With r2SCAN+rVV10, we obtain for C17H13NO2 (space group P21) a hull distance of 200 meV atom⁻¹, a cohesive energy E$_{c}$ of 5.31 eV/atom and a volumetric mass density of 1.51 g/cc.